Calculated properties

When the ZrIrSi (201) surface (Pnma) is calculated with r²SCAN, the surface energy γ is 2.37 J/m2. We ran r²SCAN on Ca2CoZnN (P4/mmm) and found that its logarithmic volume derivative of the magnetic moment is 2.42 and its bulk modulus −V(∂P/∂V) is 65.0 GPa. When CoMnTeO6 (P4_2nm) is calculated with r²SCAN+U, the rms displacement of Co along c at 298 K is 0.053 Å, the 298 K rms displacement ⟨u_⊥c²⟩^(1/2) of cobalt atoms is 0.064 Å, the rms displacement of Mn along c at 298 K is 0.049 Å, the 298 K rms displacement ⟨u_⊥c²⟩^(1/2) of manganese atoms is 0.054 Å, the rms displacement of Te along c at 298 K is 0.046 Å and the 298 K rms displacement ⟨u_⊥c²⟩^(1/2) of tellurium atoms is 0.049 Å. When the Nd5Ga3 (001) surface (I4/mcm) (2 Nd termination above NdGa2) is calculated with r²SCAN, the work function Φ is 3.08 eV. When Hf2NiGeSi (C2/m) is calculated with r²SCAN, the spectral reflectance R(λ) at 450 nm is 44 %, the spectral reflectance R(λ) at 550 nm is 51 %, the spectral reflectance R(λ) at 633 nm is 51 % and the spectral reflectance R(λ) at 650 nm is 51 %. We ran r²SCAN+rVV10 and r²SCAN on SrCaMgP2 (Cmc2_1) and found that its centre of the most intense infrared absorption band is 234 cm-1, its IR intensity of the most intense mode is 551 km/mol, its total infrared absorption intensity is 2641 km/mol and its maximum polar-mode LO frequency ωLO is 394 cm-1. We ran vdW-DF3-opt2 on Pb3SSe2 (P-3m1) and found that its cell volume per atom is 28.2 Å³/atom. When rhombohedral Ba2BiTaO6 is calculated with r²SCAN shifted to the HSE06 gap with spin–orbit coupling, the refractive index at 589 nm (E ⊥ c) is 2.35 and the index of refraction along c at a wavelength of 589 nm is 2.33. When tetragonal tungsten bronze Ba3ZrNb4O15 is calculated with r²SCAN, the ⟨V_Bader⟩(Ba) is 22.8 Å³, the ⟨V_Bader⟩(Zr) is 9.9 Å³, the ⟨V_Bader⟩(Nb) is 9.2 Å³ and the ⟨V_Bader⟩(O) is 14.1 Å³. We ran r²SCAN on Fe3CoPtNi (P4mm) (remark: doubtful: it includes the strain energy of another functional's geometry) and found that its E_form is -0.15 eV atom⁻¹. When La2Mn3IrSi4 (P-4m2) is calculated with r²SCAN+DMFT at 600 K with a fixed double counting, paramagnetic, the paramagnetic DMFT band gap is 0.0 eV, the largest unscreened (instantaneous) local moment along one axis within DMFT is 3.18 μB and the maximum persistent local moment μ_loc (one Cartesian component, paramagnetic DMFT) is 2.80 μB. When TiCu6Be6 (Immm) is calculated with r²SCAN, the interband ε2 at 3 eV is 12 and the interband ε2 at 5 eV is 7.5. We ran r²SCAN on MgSnBr6 (R-3) ((0001) in-plane biaxial strain of -3%) and found that its E_strained − E_unstrained is 7.730 meV per atom and its mean in-plane stress σ∥ (positive = tensile) is -1.573 GPa. We ran r²SCAN on AgBSe2 (I-42d) and found that its n (E ⊥ c) is 2.887 and its refractive index nc (E ∥ c) is 2.752. We ran r²SCAN on K2Ge(IO3)6 (R-3) and found that its n-type DOS effective mass is 1.2 m_0, its 300 K effective density of conduction-band states NC is 3.5e+19 cm⁻³, its E_CB2 − E_CB1 is 0.33 eV, its mh* is 12 m_0, its hole density-of-states effective mass is 19 m_0 and its 300 K effective density of valence-band states NV is 2.1e+21 cm⁻³. We ran B1WC on cubic CaSiO3 perovskite (Pm-3m) (biaxially strained by +4.5% in the (110) plane, cell otherwise fixed) and found that its lowest optical phonon frequency at Γ (imaginary shown as negative) is 138.1 cm-1.